Calculations on a-HfSiO4 with a crystalline NiW metal gate, with 7 O/nm² at the interface with r2SCAN with HSE06 band edges (remark: a learned potential made the glass; doubtful) yield a hole injection barrier of 3.478 eV. With r2SCAN with hybrid band edges, we obtain for a-AlLaO3 on a 4H-SiC substrate (remark: a learned potential made the glass) a valence band discontinuity (barrier for holes) of 2.217 eV. Calculations on a-La2Si2O7 on a 4H-SiC substrate with r2SCAN with hybrid band edges (remark: a learned potential made the glass) yield a valence band discontinuity (barrier for holes) of 1.87 eV. Calculations on a-HfO2 with a crystalline ZrAlC2 metal gate with r2SCAN with HSE06 band edges (remark: a learned potential made the glass; doubtful) yield a hole injection barrier of 4.436 eV.